SrCa2BiN (P4/mmm)
functional: r²SCAN+rVV10
bulk over shear modulus: 1.17
longitudinal sound speed: 4.81 km/s
transverse sound speed: 3.03 km/s
mean sound speed: 3.34 km/s
Debye temperature: 341 K
minimum lattice thermal conductivity: 0.71 W/(m K)

YHfFe4 (F-43m)
functional: r2SCAN meta-GGA
remark: metallic, and in good metals electrons carry most of the heat
bulk over shear modulus: 1.73
longitudinal sound speed: 5.01 km/s
transverse sound speed: 2.86 km/s
mean sound speed: 3.18 km/s
Debye temperature: 380 K
minimum lattice thermal conductivity: 0.96 W/(m K)

Zr$_5$O$_2$N$_5$ (Cm)
functional: r2SCAN meta-GGA
remark: metallic, and in good metals electrons carry most of the heat
bulk over shear modulus: 1.91
longitudinal sound speed: 7.89 km/s
transverse sound speed: 4.38 km/s
mean sound speed: 4.88 km/s
Debye temperature: 635 K
minimum lattice thermal conductivity: 1.8 W/(m K)

MgB$_2$C$_2$ (Cmce)
functional: r2SCAN meta-GGA
bulk over shear modulus: 1.48
longitudinal sound speed: 11.3 km/s
transverse sound speed: 6.77 km/s
mean sound speed: 7.49 km/s
Debye temperature: 1053 K
minimum lattice thermal conductivity: 3.1 W/(m K)

BaMn$_4$O$_8$ (I4/m)
functional: r²SCAN+U
remark: metallic, and in good metals electrons carry most of the heat
bulk over shear modulus: 2.82
longitudinal sound speed: 6.63 km/s
transverse sound speed: 3.25 km/s
mean sound speed: 3.65 km/s
Debye temperature: 488 K
minimum lattice thermal conductivity: 1.5 W/(m K)

ordered Hf$_{1.5}$Zr$_{0.5}$CSe (P3m1)
functional: r2SCAN meta-GGA
remark: metallic, and in good metals electrons carry most of the heat
bulk over shear modulus: 1.41
longitudinal sound speed: 5.55 km/s
transverse sound speed: 3.35 km/s
mean sound speed: 3.70 km/s
Debye temperature: 438 K
minimum lattice thermal conductivity: 1.1 W/(m K)

Ba4MnP4 (P42/nmc)
functional: r²SCAN+rVV10
remark: metallic, and in good metals electrons carry most of the heat
bulk over shear modulus: 2.48
longitudinal sound speed: 3.88 km/s
transverse sound speed: 1.98 km/s
mean sound speed: 2.22 km/s
Debye temperature: 211 K
minimum lattice thermal conductivity: 0.44 W/(m K)

Ca$_3$RhGa$_3$ (C2/m)
functional: r2SCAN meta-GGA
remark: metallic, and in good metals electrons carry most of the heat
bulk over shear modulus: 2.16
longitudinal sound speed: 4.33 km/s
transverse sound speed: 2.31 km/s
mean sound speed: 2.59 km/s
Debye temperature: 269 K
minimum lattice thermal conductivity: 0.61 W/(m K)

Ti$_5$MoRh$_4$ (P4/mmm)
functional: r2SCAN meta-GGA
remark: metallic, and in good metals electrons carry most of the heat
bulk over shear modulus: 6.20
longitudinal sound speed: 5.39 km/s
transverse sound speed: 1.96 km/s
mean sound speed: 2.23 km/s
Debye temperature: 270 K
minimum lattice thermal conductivity: 0.86 W/(m K)

AlSbSe$_4$ (C2/m)
functional: r²SCAN+rVV10
remark: metallic, and in good metals electrons carry most of the heat
bulk over shear modulus: 2.00
longitudinal sound speed: 3.22 km/s
transverse sound speed: 1.76 km/s
mean sound speed: 1.96 km/s
Debye temperature: 201 K
minimum lattice thermal conductivity: 0.44 W/(m K)

NbVB$_3$ (Cmcm)
functional: r2SCAN meta-GGA
remark: metallic, and in good metals electrons carry most of the heat
bulk over shear modulus: 1.26
longitudinal sound speed: 9.70 km/s
transverse sound speed: 6.03 km/s
mean sound speed: 6.64 km/s
Debye temperature: 945 K
minimum lattice thermal conductivity: 2.8 W/(m K)

AuSc$_6$Se$_5$ (C2/m)
functional: r2SCAN meta-GGA
remark: metallic, and in good metals electrons carry most of the heat
bulk over shear modulus: 1.61
longitudinal sound speed: 5.01 km/s
transverse sound speed: 2.92 km/s
mean sound speed: 3.23 km/s
Debye temperature: 350 K
minimum lattice thermal conductivity: 0.80 W/(m K)

Y$_2$ScRhAl$_3$Si$_2$ (Amm2)
functional: r2SCAN meta-GGA
remark: metallic, and in good metals electrons carry most of the heat
bulk over shear modulus: 1.35
longitudinal sound speed: 6.82 km/s
transverse sound speed: 4.17 km/s
mean sound speed: 4.60 km/s
Debye temperature: 518 K
minimum lattice thermal conductivity: 1.2 W/(m K)

Er1 In2 Ni9 (#127)
functional: r2SCAN meta-GGA
remark: metallic, and in good metals electrons carry most of the heat
bulk over shear modulus: 2.32
longitudinal sound speed: 5.10 km/s
transverse sound speed: 2.67 km/s
mean sound speed: 2.99 km/s
Debye temperature: 375 K
minimum lattice thermal conductivity: 1.0 W/(m K)

Sc$_3$ZrCu$_2$ (P4/mmm)
functional: r2SCAN meta-GGA
remark: metallic, and in good metals electrons carry most of the heat
bulk over shear modulus: 1.97
longitudinal sound speed: 5.24 km/s
transverse sound speed: 2.88 km/s
mean sound speed: 3.21 km/s
Debye temperature: 357 K
minimum lattice thermal conductivity: 0.85 W/(m K)

YCuSe$_2$ (C2/m)
functional: r2SCAN meta-GGA
bulk over shear modulus: 1.97
longitudinal sound speed: 4.12 km/s
transverse sound speed: 2.26 km/s
mean sound speed: 2.52 km/s
Debye temperature: 264 K
minimum lattice thermal conductivity: 0.59 W/(m K)

Rb$_2$Ni(H$_2$P$_2$O$_7$)$_2$·2H$_2$O (P$\bar{1}$)
functional: r²SCAN+U
bulk over shear modulus: 1.88
longitudinal sound speed: 3.86 km/s
transverse sound speed: 2.15 km/s
mean sound speed: 2.40 km/s
Debye temperature: 314 K
minimum lattice thermal conductivity: 0.88 W/(m K)

AgSbO$_3$ (C2/m)
functional: r2SCAN meta-GGA
bulk over shear modulus: 4.09
longitudinal sound speed: 4.50 km/s
transverse sound speed: 1.93 km/s
mean sound speed: 2.18 km/s
Debye temperature: 268 K
minimum lattice thermal conductivity: 0.79 W/(m K)

Ag$_5$Co$_3$F$_{12}$ (P$\bar{6}$2m)
functional: r²SCAN+U
remark: metallic, and in good metals electrons carry most of the heat
bulk over shear modulus: 3.76
longitudinal sound speed: 3.95 km/s
transverse sound speed: 1.75 km/s
mean sound speed: 1.98 km/s
Debye temperature: 248 K
minimum lattice thermal conductivity: 0.74 W/(m K)

CrW$_2$Se$_4$S$_2$ (Pc)
functional: r²SCAN+rVV10
remark: metallic, and in good metals electrons carry most of the heat
bulk over shear modulus: 1.44
longitudinal sound speed: 3.58 km/s
transverse sound speed: 2.15 km/s
mean sound speed: 2.38 km/s
Debye temperature: 264 K
minimum lattice thermal conductivity: 0.61 W/(m K)

CrPd$_6$Te$_2$ (I4mm)
functional: r2SCAN meta-GGA
remark: metallic, and in good metals electrons carry most of the heat
bulk over shear modulus: 3.30
longitudinal sound speed: 3.99 km/s
transverse sound speed: 1.85 km/s
mean sound speed: 2.09 km/s
Debye temperature: 236 K
minimum lattice thermal conductivity: 0.62 W/(m K)

Bi25GaO39 (P1)
functional: r2SCAN meta-GGA
bulk over shear modulus: 1.58
longitudinal sound speed: 3.14 km/s
transverse sound speed: 1.84 km/s
mean sound speed: 2.04 km/s
Debye temperature: 238 K
minimum lattice thermal conductivity: 0.58 W/(m K)

cinnabar (HgS)
functional: r²SCAN+rVV10
bulk over shear modulus: 1.72
longitudinal sound speed: 2.34 km/s
transverse sound speed: 1.34 km/s
mean sound speed: 1.49 km/s
Debye temperature: 154 K
minimum lattice thermal conductivity: 0.34 W/(m K)
expt.: longitudinal speed of sound 2.4 km/s (cinnabar), transverse speed of sound 1.27 km/s (cinnabar); HgS (phase not stated): Debye temperature 152 K (calorimetric, extrapolated to 0 K)

Sc$_3$MgO (Pm)
functional: r2SCAN meta-GGA
remark: metallic, and in good metals electrons carry most of the heat
bulk over shear modulus: 1.85
longitudinal sound speed: 6.08 km/s
transverse sound speed: 3.40 km/s
mean sound speed: 3.79 km/s
Debye temperature: 416 K
minimum lattice thermal conductivity: 0.98 W/(m K)